formula & space group & theory & result \\
\hline
rhombohedral LiMn3(HSeO3)6(SeO3)2 & R-3, #148 & r2SCAN+U & effective density of valence states at 300 K 8.1e+20 per cm³; distance to the next valence band of its spin 0.00 eV; distance to the valence top of the other spin 0.71 eV \\
RbLiPuS3 & Cmcm & r2SCAN+rVV10 & effective density of valence states at 300 K 1.6e+20 per cm³; distance to the next valence band of its spin 0.00 eV; distance to the valence top of the other spin 0.67 eV \\
monoclinic Tl2NpCl6 & P21/c, #14 & r2SCAN+rVV10 & effective density of valence states at 300 K 1.2e+21 per cm³; distance to the next valence band of its spin 0.00 eV; distance to the valence top of the other spin 0.70 eV \\
CuF2 & Cmmm & r²SCAN & effective density of valence states at 300 K 1.9e+20 per cm³; distance to the next valence band of its spin 0.46 eV \\